Computed values

Al2ZnTe2Se2 [P1, #1]; r2SCAN and r2SCAN+rVV10 (remark: signs depend on the cell's orientation); electrons' part of the Pockels coefficient (r52) -2.39 pm/V; electrons' part of the Pockels coefficient (r41) -2.35 pm/V; electrons' part of the Pockels coefficient (r63) -2.43 pm/V; electrons' part of the Pockels coefficient (r22) -0.44 pm/V; electrons' part of the Pockels coefficient (r43) -0.42 pm/V; electrons' part of the Pockels coefficient (r53) -0.26 pm/V
Ge(001)/NiGe(212) heterointerface with Sb atoms occupying Ge sites, 1.55×10¹⁴ per cm²; DFT (r2SCAN) (remark: the contact is strongly strained; the reference site may not be converged; an idealized interface; this method failed its lab check); segregation energy (from the interior of Ge) -1.13 eV; segregation energy (from the interior of NiGe) -0.58 eV; partition energy (inside NiGe less inside Ge) -0.54 eV
rubidium lithium fluoride (RbLiF2) [C2/c, #15]; DFT (r2SCAN); rms displacement along one axis at 298 K (Rb) 0.136 Å; rms displacement along one axis at 298 K (Li) 0.125 Å; rms displacement along one axis at 298 K (F) 0.146 Å
BaCoAs2O8 [R-3, #148]; r2SCAN+U; electron mass (in the ab plane) 8.0 m_e